DFT results

| compound | space group | theory | ⟨q_Bader⟩(Y) [e] | ⟨q_Bader⟩(Cu) [e] | ⟨q_Bader⟩(Al) [e] |
|---|---|---|---|---|---|
| YCu₈Al₄ intermetallic | I4/mmm, #139 | DFT-r2SCAN | 1.71 | -0.82 | 1.21 |